DFT results

Ti₂AlN MAX phase by PBEsol+DMFT at 600 K with a fixed double counting, paramagnetic => paramagnet's gap by DMFT 0.0 eV, mass enhancement by DMFT 1.20, electronic heat capacity coefficient γ by DMFT, per formula unit 5.2 mJ/(mol K²), largest instantaneous local moment along one axis by DMFT 1.55 μB, paramagnet's largest lasting local moment along one axis by DMFT 0.10 μB [measured: band gap 0 eV (MAX phase, a metal, no gap), Sommerfeld coefficient 5.92 mJ/(mol K²) (MAX phase, low-temperature heat capacity)]